Computed values

* rhombohedral YPdAl4Ge2 (No. 166), partner: Cu(001), face: (0 0 1): r2SCAN+rVV10 W_ad on Cu(001) (r²SCAN+rVV10) 2.71 J/m2, adhesion-to-cohesion ratio for contact with copper (001) at the r²SCAN-rVV10 level 0.663
* LaPt4Zn2Al (R-3m): r²SCAN La-5d N(E_F) per eV per La atom 0.64, La-4f N(E_F) per eV per La atom 0.098, Pt-5d N(E_F) per eV per Pt atom 0.19, Zn-3d N(E_F) per eV per Zn atom 0.015, Al-3p N(E_F) per eV per Al atom 0.34
* monoclinic Ca3Al2P4 (10-1) (No. 15): r²SCAN surface energy per unit area 0.65 J/m2
* tetragonal La2ZnAs4 (No. 119): r²SCAN plasma frequency 4.52 eV, root-mean-square Fermi velocity 8.05 ×10⁵ m/s, ρ_0 × λ 24.3 ×10⁻¹⁶ Ω m², lowest plasma frequency ω_p 0.59 eV, maximum plasma energy ħω_p 5.52 eV, resistivity × MFP along the best axis 16.4 ×10⁻¹⁶ Ω m²
* hexagonal SrAu2Sn (No. 194): r²SCAN average Bader volume per Sr atom 19.2 Å^3, average Bader volume per Au atom 28.0 Å^3, average Bader volume per Sn atom 25.7 Å^3
* hexagonal CaAgP (No. 189): r²SCAN reflectivity (450 nm) 47 %, reflectivity (550 nm) 38 %, reflectivity (633 nm) 36 %, reflectivity (650 nm) 37 %
* tetragonal LaIrGeO (No. 129): r²SCAN total magnetic moment per atom 0.00 μB/atom
* β-NiZn (Pm-3m): r²SCAN shear elastic modulus 56 GPa, Young modulus 151 GPa
* tetragonal CdO (No. 140): r²SCAN E above hull 110 meV atom⁻¹, atomization energy per atom 3.10 eV/atom, density ρ 6.21 g/cm³ [experiment: CdO (Fm-3m): cohesive energy = 148 kcal/mol; CdO (cubic, Fm-3m): density = 8150 kg/m³, or 8.15 g/cm³ (298 K)]
* orthorhombic CeAuOS (No. 67), strained +5.4% in shear between [010] and [001]: GGA-PBEsol total magnetic moment per atom 0.21 μB/atom
* La in place of Ni at the interface of NiSi2(001) on Si(001), 1.69×10¹⁴ per cm²: r²SCAN (remark: another sort of site lies lower; the Fermi level reaches a band edge; a lone dopant may differ; an idealized interface; this method failed its lab check) Φ_Bn -0.04 eV, hole Schottky barrier height 0.82 eV
* monoclinic CaV2O6 (No. 12), vanadium on the calcium site, at the chemical potential limit most favorable to the defect: r2SCAN with HSE06 band edges formation energy with the Fermi level at midgap -0.17 eV
* rhombohedral MnGe2S4 (No. 166): r2SCAN+rVV10 E_exf 20.48 meV/Å^2
* triclinic Zn3Sn3P4 (No. 2): r2SCAN+rVV10 computed bandgap 0.65 eV
* Ba4La3F17 (P1), Ba vacancy, site 1a at 0.04 0.63 0.79: r2SCAN with HSE06 band edges (remark: further charges may be stable) PL band width W(300 K) for electron capture by the -1 state 0.99 eV
* triclinic Ti2O(PO4)2 (No. 2): r²SCAN E above hull 34 meV atom⁻¹, atomization energy per atom 6.02 eV/atom, density ρ 2.52 g/cm³
* Rb2HgSnTe4 (I-42m), holes: r2SCAN + spin-orbit coupling (remark: The undoped crystal's own electrons and holes change the coefficient by 10 μV/K or more up to 10¹⁸ per cm³ at 600 K and up to 10¹⁹ at 900 K, and the second set's often at heavier doping and lower temperature too. Those values, of which some even have their sign reversed, hang on the gap, and on giving electrons and holes the same relaxation time. r2SCAN usually makes a gap too narrow. HSE06 gives these bands a gap of 1.00 eV) 900 K Seebeck coefficient when doped to 1e+18 carriers per cubic centimeter -106 μV K⁻¹, 900 K Seebeck coefficient when doped to 1e+19 carriers per cubic centimeter 414 μV K⁻¹, 900 K Seebeck coefficient when doped to 1e+20 carriers per cubic centimeter 298 μV K⁻¹, 900 K Seebeck coefficient when doped to 1e+21 carriers per cubic centimeter 121 μV K⁻¹
* monoclinic Ca3PaN4 (No. 13): r²SCAN computed E_CBM − E_VBM in the gapped spin channel 2.63 eV
* rhombohedral BaSnF6 (No. 148): r2SCAN+rVV10 CB to CB+1 separation ΔE at the CBM k-point 4.46 eV, smallest energy separation to the next band among states near the valence band maximum 0.00 eV, m_h* along the lightest direction 9.06 m0, highest hole effective mass in any crystal direction 27.53 m0, magnitude of the exchange splitting of the valence band edge 0.00 eV, splitting between the top two valence bands at the VBM 0.11 eV
* monoclinic HgZn3S2Se2 (No. 6), under uniaxial strain of +3% in the [100] direction, other dimensions fixed: HSE softest optical mode frequency at q = 0 (negative if unstable) 36.73 1/cm
* tetragonal LiUO2(AsO4)·4H2O (No. 85), hole transport: r2SCAN + spin-orbit coupling (remark: The holes are so heavy that they may hop rather than move in bands, which the calculation assumes) maximum S²σ/τ at 300 K 2.6 ×10¹⁰ W/(m K² s), maximum S²σ/τ at 600 K 2.1 ×10¹⁰ W/(m K² s), maximum S²σ/τ at 900 K 1.6 ×10¹⁰ W/(m K² s)
* monoclinic BaPdGa (No. 12): r²SCAN average Bader volume per Ba atom 29.6 Å^3, average Bader volume per Pd atom 25.8 Å^3, average Bader volume per Ga atom 27.6 Å^3
* SnGe3Te4 (R3m), holes: HSE06 + spin-orbit coupling maximum S²σ/τ at 300 K 11 ×10¹⁰ W/(m K² s), maximum S²σ/τ at 600 K 35 ×10¹⁰ W/(m K² s), maximum S²σ/τ at 900 K 57 ×10¹⁰ W/(m K² s)
* Heusler YCu2In (No. 225): r²SCAN median-to-maximum ratio of the plasma frequencies along the three principal axes 1, solar absorptance of a flat surface 45 %, visible light transmittance of a film 10 nm thick 25 %, localized surface plasmon resonance quality factor −ε_1/ε_2 at 800 nm 0.086, R(800 nm) 54 %, variation of reflectance R with polarisation at 800 nm 0 points
* BaTiAs2 (P63/mmc), +3.6% biaxial strain in the (0001) plane: vdW-DF3-opt2 computed bandgap 0.00 eV
* orthorhombic F (No. 64), 2 GPa: HSE06+D3 softest optical mode frequency at q = 0 (negative if unstable) 27.69 1/cm
* monoclinic ScGaAl8N10 (No. 8): LAK (remark: doubtful: it includes the strain energy of another functional's geometry) energy relative to the composition-weighted average of GaAl4N5 and ScAl4N5 in their Imm2 forms 3.472 meV atom⁻¹
* triclinic SnV3O8 (No. 1): r2SCAN+U shifted to the HSE06 gap computed absorption onset energy minus bandgap 0.14 eV, optical absorption edge at 10 μm⁻¹ (direct transitions only) 2.43 eV, coefficient of direct absorption for 589 nm light 0.00 per μm, theoretical maximum power conversion efficiency of a 0.5 μm thick solar cell from direct absorption 13.9 %
* orthorhombic Ta4VMo3 (No. 47): r²SCAN density of states at the Fermi level 0.78 per eV per atom
* TlPbBiS3 (P21/m): r2SCAN+rVV10 shifted to the HSE06 gap long-wavelength refractive index 3.58, electronic dielectric constant 12.8, index of refraction at 589 nm 4.37, birefringence Δn at long wavelengths 0.091, birefringence (λ = 589 nm) 0.333, optical absorption edge at 1 μm⁻¹ (direct transitions only) 1.20 eV
* monoclinic NiPdAg2O4 (No. 10), (001) in-plane biaxial strain of -1%: r2SCAN+rVV10 volume per atom 12.2 Å3/atom
* monoclinic C14H18Ag2Cl4As2 (No. 12): rVV10 density of states within about 0.4 eV of the Fermi energy 0.083 states/eV per atom